We ran r2SCAN meta-GGA on YbPo (space group Fm-3m, cubic) and found that its unit cell volume (Z = 4) is 270.0 Å³.
We ran r2SCAN meta-GGA on Cs4Ta3SbF24 (space group R-3) and found that its unit cell volume (hexagonal axes, Z = 3) is 1839 Å³.
We ran DFT (PBE) on BaMgF4 (space group R-3m) and found that its unit cell volume (hexagonal axes, Z = 3) is 278.1 Å³.
When RbLiI2 (space group Immm) is calculated with DFT (PBEsol), the unit cell volume is 613.7 Å³ and the number of atoms in the cell is 16.
When CdZn2Se3 (space group P3m1, trigonal) is calculated with DFT (PBEsol), the unit cell volume is 145.1 Å³ and the number of atoms in the cell is 6.
We ran r2SCAN meta-GGA on SiTe2 (space group I-42d, tetragonal) and found that its unit cell volume (Z = 4) is 415.1 Å³ and its volume per atom is 34.59 Å³.
When n = 2 Ruddlesden–Popper Sr3Ti2O7 is calculated with optB88-vdW, the unit cell volume (Z = 2) is 312.7 Å³ and the volume per atom is 13.03 Å³.
We ran PET-OMat-S (machine-learned potential) on SrPdMnGe2 (space group I-4m2, tetragonal) and found that its unit cell volume is 190.9 Å³ and its number of atoms in the cell is 10.
When C2H6F3NOSi (space group P21/c, monoclinic) is calculated with r2SCAN+rVV10, the unit cell volume is 534.8 Å³, the number of atoms in the cell is 56 and the volume per atom is 9.550 Å³.
We ran DFT (PBEsol) on CdIn2SnO6 (space group R-3, rhombohedral) and found that its unit cell volume (hexagonal axes) is 404.1 Å³ and its number of formula units Z is 3.
When AlPO4 (space group Cmcm, orthorhombic) is calculated with r2SCAN meta-GGA, the unit cell volume is 231.1 Å³, the number of atoms in the cell is 24 and the volume per atom is 9.630 Å³.
When Zn26SnTe27 (space group P3m1, trigonal) is calculated with r2SCAN+rVV10, the unit cell volume is 1540 Å³, the number of formula units Z is 1 and the volume per atom is 28.51 Å³.
When CaMnRhP2 (space group I-4m2, tetragonal) is calculated with MACE-MPA-0 (machine-learned potential), the unit cell volume (10 atoms) is 156.3 Å³.
When Eu2OCl2 (space group P-3m1, trigonal) is calculated with DFT (PBE), the unit cell volume (Z = 1) is 130.3 Å³.
When HfVO4 (space group Pc, monoclinic) is calculated with PET-OMat-S (machine-learned potential), the unit cell volume (12 atoms) is 130.9 Å³ and the volume per atom is 10.91 Å³.
When MnP2SnS6 (space group C2, monoclinic) is calculated with rev-vdW-DF2, the unit cell volume (20 atoms) is 447.2 Å³.
We ran DFT (PBEsol) on Ag3BiTe4 (space group C2/m) and found that its unit cell volume is 421.9 Å³ and its number of atoms in the cell is 16.
We ran r2SCAN meta-GGA on PdAs2 (space group Pnnm, orthorhombic) and found that its unit cell volume is 113.0 Å³ and its number of formula units Z is 2.
We ran r2SCAN+D3(BJ) on AgTi4 (space group R-3m, rhombohedral) and found that its unit cell volume (hexagonal axes) is 253.6 Å³ and its number of atoms in the cell is 15.
When Sc2MoC2Cl (space group P63/mmc) is calculated with r2SCAN meta-GGA, the unit cell volume (Z = 2) is 162.5 Å³.
When Cu3NbTe3S (space group R3m, rhombohedral) is calculated with r2SCAN+rVV10, the unit cell volume (hexagonal axes) is 584.9 Å³ and the number of atoms in the cell is 24.
We ran r2SCAN meta-GGA on PbGe7 (space group P-43m, cubic) and found that its unit cell volume (Z = 1) is 199.4 Å³.
We ran DFT (PBE) on wurtzite AlN and found that its unit cell volume (Z = 2) is 42.67 Å³.
We ran SCAN on stishovite (SiO2) (space group P42/mnm) and found that its unit cell volume (Z = 2) is 46.60 Å³ and its volume per atom is 7.767 Å³.
We ran PET-OMat-S (machine-learned potential) on CaCo2Si2 (space group I4/mmm, tetragonal) and found that its unit cell volume is 150.4 Å³ and its number of formula units Z is 2.
When In5N2PAs2 (space group Cm, monoclinic) is calculated with rev-vdW-DF2, the unit cell volume is 454.9 Å³ and the number of formula units Z is 2.
When Pt2Co3Ni2Al7 (space group P2/m, monoclinic) is calculated with SevenNet-l3i5 (machine-learned potential), the unit cell volume is 177.1 Å³ and the number of atoms in the cell is 14.
We ran r2SCAN meta-GGA on Fe3Ni2N (space group P4132) and found that its unit cell volume (Z = 4) is 245.3 Å³.
We ran HSEsol on Cs2RbNbSe4 (space group Pnma, orthorhombic) and found that its unit cell volume (32 atoms) is 1207 Å³ and its volume per atom is 37.72 Å³.
We ran r2SCAN+rVV10 on Zn(OH)Br (space group P212121, orthorhombic) and found that its unit cell volume is 285.9 Å³, its number of formula units Z is 4 and its volume per atom is 17.87 Å³.
When BaMg2Ge2 (space group I4/mmm) is calculated with PET-OMat-S (machine-learned potential), the unit cell volume (10 atoms) is 251.8 Å³.
When LiYSiO4 (space group P21/c, monoclinic) is calculated with r2SCAN meta-GGA, the unit cell volume (Z = 4) is 311.4 Å³ and the volume per atom is 11.12 Å³.